Calculated properties

| crystal | symmetry | case | functional | remark | result |
|---|---|---|---|---|---|
| I4/m Ti5Te4(110) on P-3m1 CaZn2As2(0001) | - | - | r2SCAN+rVV10 with HSE06 band edges | this method failed a lab check: a barrier's change between two metals on one substrate | Schottky barrier Φn 0.874 eV; Schottky barrier Φp 0.340 eV |
| UHg2Cs2Br6 | C2/m | - | r2SCAN+rVV10 | - | saturation magnetisation μ_0M_s 0.055 T |
| Zn3Nd | Pnma | - | r²SCAN | - | ε2^inter(0.5 eV) 53; ε2^inter(0.75 eV) 48; ε2^inter(1 eV) 44; ε2^inter(1.25 eV) 33; ε2^inter(1.5 eV) 25; ε2^inter(2 eV) 22 |
| LaN2 | C2/c | - | r²SCAN | - | unscreened free-electron (Drude) plasma energy 4.94 eV; minimum Drude plasma frequency over polarization directions 2.93 eV; lowest-energy plasmon 2.47 eV; transparency window width above the plasmon energy 0.33 eV; total solar absorptance of an opaque surface 44 % |
| Sr5B3O9Br | C222_1 | - | r²SCAN | - | electron band mass 0.53 mₑ |
| GaYSi2 | P4/mmm | - | r²SCAN | - | average volume per atom 18.3 Å^3/atom |
| Pt2MnSc | P4/mmm | - | r²SCAN | - | formation enthalpy -1.05 eV atom⁻¹ |
| alpha-PbO2-type GeO2 | - | O-site N | HSE | - | transition level ε(0/1-) measured from the VBM 2.73 eV; transition level ε(0/1-) measured down from the CBM 1.24 eV |
| Sr2CdCl6 | P-31m | at 1.5 GPa | HSE06+BSE | - | Eb (lowest direct exciton) 0.902 eV; EX (lowest bright state) 4.391 eV; refractive index n at 589 nm with electron-hole interaction 1.852 |
| cubic TaSrO3 | - | - | r²SCAN | - | K0 201 GPa |
| InGa3N4 | P3m1 | N on In's site | HSE | - | transition level ε(2+/1+) measured from the VBM 0.39 eV; transition level ε(2+/1+) measured down from the CBM 1.47 eV; transition level ε(1+/0) measured from the VBM 1.36 eV; transition level ε(1+/0) measured down from the CBM 0.50 eV |
| Se2S | C2 | 300 K | r2SCAN+rVV10 | - | 50% thermal conductivity accumulation frequency at 100 nm grain size 46 1/cm; 90% thermal conductivity accumulation frequency at 100 nm grain size 100 1/cm |
| Ta2Ru3Zn2 | I4/mmm | - | r²SCAN | - | theoretical density 12.72 g cm⁻³; formation energy ΔEcp relative to the most competing phases 6 meV atom⁻¹; E_coh 5.77 eV atom⁻¹; total density of states (TDOS) at EF 0.12 per eV per atom |
| TlAg6F12 | R-3 | - | HSE | - | largest sphere-integrated Ag moment magnitude 0.33 μB; largest sphere-integrated F moment magnitude 0.13 μB |
| SnAlMn | Pnma | under biaxial strain of +1.6% in the (001) plane | HSE | - | lowest ω_opt(Γ) (< 0 if imaginary) 92.01 1/cm |
| As4Se3 | R-3m | - | sX-LDA | - | average volume per atom 21.3 Å^3/atom |
| Al5IrSc | P4/mmm | - | r²SCAN | - | formation enthalpy -0.69 eV atom⁻¹ |
| VAuTe4 | P2_1/c | - | r2SCAN+rVV10 | - | net magnetic moment μ 0.36 μB/atom |
| non-crystalline silicon germanium oxide (Ge/(Si+Ge) = 0.13) | - | - | r2SCAN with HSE06's shift | a learned potential made the glass | theoretical optical gap E_opt from Tauc extrapolation 6.184 eV; refractive index at 633 nm 1.498 |
| C20H10F2N2O2 | P-1 | H vacancy, 2i position, fractional coordinates 0.11, 0.28, 0.38 | r2SCAN+rVV10 with HSE06 band edges | further charges may be stable | ZPL for capture of a valence-band hole (initial charge state -1) 2.89 eV; Franck–Condon relaxation energy on hole trapping by the -1 charge state 0.56 eV; mean phonon energy of the q → q + 1 hole-capture transition with q = -1 108 meV; classical activation barrier to radiationless hole capture at a centre of charge -1 2.44 eV; emission maximum assuming radiative hole capture by a center of charge -1 2.33 eV; PL FWHM (300 K, hole capture, initial charge -1) 0.59 eV |
| Sc2S | Pnma | - | r²SCAN | - | formation enthalpy -1.33 eV atom⁻¹ |
| UAsTe | I4/mmm | - | r²SCAN | - | band center ε_4p − EF of occupied As states -3.01 eV; Te 5s electron count per atom (filled states) 1.6; band center ε_5s − EF of occupied Te states -11.16 eV; Te 5p electron count per atom (filled states) 4.2; band center ε_5p − EF of occupied Te states -2.82 eV |
| Ag3SeO3F3 | R3 | - | r²SCAN | - | K0 66 GPa |
| tetragonal CdZnTe2(112) [zincblende (110)] on tetragonal InGaSb2(100) [zincblende (110)], coincidence cell 4 | - | - | r2SCAN+rVV10 | - | interfacial work of separation 0.95 J/m^2; minimum distance across the interface 2.63 Å; interface dipole potential step 0.17 eV |